Compound; Space group; Functional; Root-mean-square displacement of Pr along one axis at 0 K [Å]; Root-mean-square displacement of Ni along one axis at 0 K [Å]; Root-mean-square displacement of B along one axis at 0 K [Å]; Root-mean-square displacement of C along one axis at 0 K [Å]
PrNi2B2C; I4/mmm; DFT-r2SCAN; 0.032; 0.040; 0.060; 0.056